Simulation summary

r2SCAN+rVV10 with HSE06 band edges predicts that a film of tetragonal Bi2OS2(001) on tetragonal BST50(110) [perovskite (100)] has a barrier height for holes going from Bi2OS2 to BaSrTi2O6 of 1.78 eV.
r2SCAN+rVV10 predicts that Cs5AuI4 in I4/m has a mean Bader charge on cesium atoms of 0.81 e, a mean Bader charge on gold atoms of -0.80 e and a mean Bader charge on iodine atoms of -0.81 e.